Q: What does r²SCAN give for Cu6In6Sc (space group Immm)?
A: The density of electronic states at εF is 0.26 per eV per atom.

Q: What does HSE06 give for NbRh2Co (space group P4/mmm)?
A: The lowest Γ-point phonon frequency excluding acoustic modes (imaginary reported as negative) is 154.6 cm^-1.

Task: estimate the r²SCAN+rVV10 result for GaAl3Sb4 (space group I-42m).
Answer: ρ_calc 4.56 g/cc, energy above the convex hull of competing phases 2 meV atom⁻¹ and cohesion energy 3.41 eV atom⁻¹

Task: estimate the r²SCAN+rVV10 result for MgSO3·6H2O (space group R3).
Answer: avg. on-site spring constant k of Mg 180 N/m, avg. on-site spring constant k of H 249 N/m, avg. on-site spring constant k of S 698 N/m and avg. on-site spring constant k of O 457 N/m